Computed values

Compound	Space group	Functional	Result	observed
monoclinic Mo1 O12 P4	C2/c	r²SCAN+U	largest sphere-integrated spin magnetisation 1.14 μ_B; mean spin splitting ⟨ΔEs⟩ of the filled bands (topmost 1 eV) 0.007 eV; average spin splitting within 1 eV above the conduction band minimum 0.009 eV; stabilization energy of the best altermagnetic state over the best competing magnetic state 0.0 meV per magnetic atom	-
orthorhombic Al1 Fe1 O3	Pnma	r²SCAN+U	largest sphere-integrated spin magnetisation 3.91 μ_B; mean spin splitting ⟨ΔEs⟩ of the filled bands (topmost 1 eV) 0.039 eV; average spin splitting within 1 eV above the conduction band minimum 0.016 eV; stabilization energy of the best altermagnetic state over the best competing magnetic state 5.7 meV per magnetic atom	-
orthorhombic Mn1 Pt2	Cmcm	r²SCAN	largest sphere-integrated spin magnetisation 4.03 μ_B	-
triclinic Al2 Fe1 O6 Sn1	P1	r²SCAN+U	largest sphere-integrated spin magnetisation 3.41 μ_B	-
monoclinic Br1 I1 Pa1	C2/m	r²SCAN+rVV10	largest sphere-integrated spin magnetisation 1.10 μ_B	-
hexagonal Cu1 Sn1 U1	P6_3/mmc	r²SCAN	largest sphere-integrated spin magnetisation 2.70 μ_B; stabilization energy of the best altermagnetic state over the best competing magnetic state -64 meV per magnetic atom	-
monoclinic Cr1 Mn2 O4	C2/c	r²SCAN+U	largest sphere-integrated spin magnetisation 4.00 μ_B; mean spin splitting ⟨ΔEs⟩ of the filled bands (topmost 1 eV) 0.047 eV; average spin splitting within 1 eV above the conduction band minimum 0.053 eV; stabilization energy of the best altermagnetic state over the best competing magnetic state 3.9 meV per magnetic atom	-
MgCo3P8O24	C2	r²SCAN+U	largest sphere-integrated spin magnetisation 2.64 μ_B	-
orthorhombic Sr2Cr2F10·H2O	Cmce	r²SCAN+U	largest sphere-integrated spin magnetisation 2.40 μ_B; stabilization energy of the best altermagnetic state over the best competing magnetic state 0.0 meV per magnetic atom	-
monoclinic Cr2 O12 Se4 Sr1	P2/m	r²SCAN+U	largest sphere-integrated spin magnetisation 2.43 μ_B	-
Chevrel phase NpMo6Se8	-	r²SCAN	largest sphere-integrated spin magnetisation 3.74 μ_B	-
rhombohedral C1 Cr2 Rh1	R-3m	r²SCAN	largest sphere-integrated spin magnetisation 1.70 μ_B	-
tetragonal Al1 Co1 Fe2	P4mm	r²SCAN	largest sphere-integrated spin magnetisation 2.93 μ_B	-
monoclinic Cr5 P3 Ti1	P2_1/m	r²SCAN	largest sphere-integrated spin magnetisation 2.53 μ_B	-
monoclinic Fe1 K1 O8 Se2	C2/m	r²SCAN+U	largest sphere-integrated spin magnetisation 4.03 μ_B	-
monoclinic Cu2 Fe1 La8	C2/m	r²SCAN	largest sphere-integrated spin magnetisation 0.90 μ_B	-
orthorhombic Pd2 Pt3 V3	Immm	r²SCAN	largest sphere-integrated spin magnetisation 1.70 μ_B	-
tetragonal Ir4 Mn1 Si3 Y2	P-4m2	r²SCAN	largest sphere-integrated spin magnetisation 3.36 μ_B	-
tetragonal Ce2 In8 Ir1	P4/mmm	r²SCAN	largest sphere-integrated spin magnetisation 0.96 μ_B	-
tetragonal barium manganese fluoride	I4_1/amd	r²SCAN+U	largest sphere-integrated spin magnetisation 4.07 μ_B	BaMnF4 (Cmc21): ordered moment 4.8 μB (for Mn, neutron diffraction)
tetragonal strontium chromite	P4/mmm	r²SCAN+U	largest sphere-integrated spin magnetisation 1.72 μ_B	ordered moment 0.8 μB (tetragonal perovskite, for Cr, minority tetragonal phase)
hexagonal Fe6 Si6 Y1	P6/mmm	r²SCAN	largest sphere-integrated spin magnetisation 2.31 μ_B; stabilization energy of the best altermagnetic state over the best competing magnetic state -287 meV per magnetic atom	-
tetragonal Ga2 Mg1 Mn1	P4/mmm	r²SCAN	largest sphere-integrated spin magnetisation 3.80 μ_B	-
tetragonal Fe2 Ir6 Ni1	P4_2/mnm	r²SCAN	largest sphere-integrated spin magnetisation 3.09 μ_B; mean spin splitting ⟨ΔEs⟩ of the filled bands (topmost 1 eV) 0.051 eV; average spin splitting within 1 eV above the conduction band minimum 0.048 eV; stabilization energy of the best altermagnetic state over the best competing magnetic state 12 meV per magnetic atom	-
tetragonal Si2 Ta1 Ti1 Y2	P-4m2	r²SCAN	largest sphere-integrated spin magnetisation 0.16 μ_B	-
monoclinic Ag1 Sc5	Cm	r²SCAN	largest sphere-integrated spin magnetisation 0.41 μ_B	-
tetragonal Ni2 Si2 Yb1	I4/mmm	r²SCAN	largest sphere-integrated spin magnetisation 0.32 μ_B	-
orthorhombic potassium tetrafluoroferrate(III)	Pnma	r²SCAN+U	largest sphere-integrated spin magnetisation 4.03 μ_B; stabilization energy of the best altermagnetic state over the best competing magnetic state 0.0 meV per magnetic atom	-
GdNiSi2	Cmcm	r²SCAN	largest sphere-integrated spin magnetisation 7.08 μ_B	-
MnSb2Se4	C2/m	r²SCAN+rVV10	largest sphere-integrated spin magnetisation 4.37 μ_B	-
tetragonal Ca2 Ge4 Mn1 Rh3	P-4m2	r²SCAN	largest sphere-integrated spin magnetisation 3.59 μ_B	-
trigonal Ni1 O9 Ru2 Sr3	P-3m1	r²SCAN+U	largest sphere-integrated spin magnetisation 1.71 μ_B	-